Computed values

According to hybrid DFT (HSE06), the (010) surface plane of Ga5PAs3Sb in #8 (6.0 Å film) has an E_vac − E_VBM of 5.38 eV. At the DFT (r2SCAN) level, U3Co2Ge7 in #65 shows a density of states at the Fermi energy of 0.40 per eV per atom. According to DFT (r2SCAN), UMn2Si2 in #139 has a calculated band gap Eg of 0.00 eV. At the DFT (r2SCAN) level, Pd8GeSb2 in #71 shows a DOS at EF with SOC of 0.32 per eV per atom. At the HSE06 + spin-orbit coupling level, free carriers (electrons) in zinc gallium telluride in #111 shows a S at carrier concentration 1e+18 cm⁻³ and T = 900 K of -563 μV/K, a S at carrier concentration 1e+19 cm⁻³ and T = 900 K of -370 μV/K and a S at carrier concentration 1e+20 cm⁻³ and T = 900 K of -191 μV/K. According to DFT (r2SCAN), a random solid solution of (Gd0.875Y0.125)2Ti2O7 in #227 has an average magnitude of the local Gd spin moment (atomic spheres) of 6.82 μB. According to r2SCAN + spin-orbit coupling, holes in SnP2Se3S3 in R3 (remark: The undoped crystal's own electrons and holes change the coefficient by 10 μV/K or more up to 10¹⁸ per cm³ at 900 K, and the second set's often at heavier doping and lower temperature too. Those values hang on the gap, and on giving electrons and holes the same relaxation time. r2SCAN usually makes a gap too narrow. HSE06 gives these bands a gap of 1.51 eV) has a max. power factor/τ (T = 300 K) of 18 ×10¹⁰ W/(m K² s), a max. power factor/τ (T = 600 K) of 29 ×10¹⁰ W/(m K² s) and a max. power factor/τ (T = 900 K) of 32 ×10¹⁰ W/(m K² s). At the DFT (r2SCAN) level, Tb2Cu(SO4)2(TeO3)2 in #2 (at 300 K) shows a frequency at 50% cumulative lattice thermal conductivity of 45 cm⁻¹ and a frequency at 90% cumulative lattice thermal conductivity of 199 cm⁻¹.